DFT results

Ca8SnN2 (Immm) by r2SCAN+rVV10 => magnetic moment 0.00 μB/formula unit
BeN<sub>3</sub>Br (#13) by r2SCAN+rVV10 => magnetic moment per formula unit 0.00 μB
IrY<sub>4</sub>TeSe<sub>2</sub> (#10) by r2SCAN+rVV10 => total spin moment 0.00 μB/formula unit
AlIn<sub>31</sub>CdCa<sub>15</sub>O<sub>64</sub> (#160) by DFT-r2SCAN => total magnetic moment 0.00 μB/formula unit
Ti2NiPd (Pmm2) by DFT-r2SCAN (remark: the magnetic order is undecided) => magnetic moment 0.00 μB/formula unit
Ta4Mo2C5 (R-3m) by DFT-r2SCAN => magnetic moment 0.00 μB/formula unit
Bi<sub>2</sub>TmO<sub>4</sub>Br (#123) by PBEsol+U (remark: other calculations of this phase find no net moment) => net magnetic moment 1.99 μB per formula unit
As2NdPd4 (P42/mnm, no. 136) by DFT-r2SCAN (remark: 4f moments left out) => total magnetic moment per formula unit 0.00 μB
wurtz-stannite MnCu<sub>2</sub>SiS<sub>4</sub> by r2SCAN+rVV10 => net magnetic moment 0.00 μB per formula unit
K<sub>2</sub>CuFe<sub>2</sub>S<sub>4</sub>H (#39) by DFT-r2SCAN => total spin moment per formula unit 0.00 μB
filled skutterudite Os<sub>4</sub>LaP<sub>12</sub> (#204) by DFT-r2SCAN => total spin moment per formula unit 0.00 μB
TlHf<sub>4</sub>C<sub>3</sub> (#194) by DFT-r2SCAN => magnetic moment 0.00 μB/formula unit